At the an estimate of Ce³⁺'s light (r2SCAN+U ΔSCF and a learned potential's force constants, scaled to measurement) level, Lu2OF4 (space group P42/m) (remark: in a strongly distorted host) shows an estimated Ce³⁺ 5d→4f emission energy of 3.66 eV. According to an estimate of Ce³⁺'s light (r2SCAN+U ΔSCF and a learned potential's force constants, scaled to measurement), Rb2CaMgH6 (space group P4/mmm) has an estimated Ce³⁺ 5d→4f emission energy of 1.93 eV.